Calculated properties

With HSE06 hybrid DFT, we obtain for a fluorine vacancy (VF) in F₄Pt (space group #43) (Wyckoff 16b, (x, y, z) = (0.12, 0.09, 0.78)) (remark: further charges may be stable) a (1-/0) acceptor level above the valence band of 2.97 eV and a (1-/0) acceptor level below the conduction band of 0.46 eV.